Calculated properties

## Mn3Co2 in R-3m
r²SCAN results
ΔE_f: -0.13 eV/atom

## hexagonal Ti4AuGaC2 in P-6m2
PBEsol results
ΔE_f: -0.77 eV/atom

## orthorhombic La4BiAs2 in Cmcm
r²SCAN+rVV10 results
ΔE_f: -1.41 eV/atom

## tetragonal TiTe in I41md
r²SCAN results
ΔE_f: -0.71 eV/atom

## hexagonal Fr3TeSe in P-6
PET-MAD-S 1.6 (machine-learned potential) results
remark: doubtful
ΔE_f: -1.09 eV/atom

## rhombohedral Al3Se2 in R-3m
SevenNet-0 (machine-learned potential) results
remark: doubtful: it relaxed to a cell whose proportions differ from the given one's by over 8%
ΔE_f: -0.37 eV/atom

## Li3UN3 in I4mm
HSE06 results
ΔE_f: -1.01 eV/atom

## Sr2Pt3LiSb4 in P-4m2
PBEsol results
ΔE_f: -0.80 eV/atom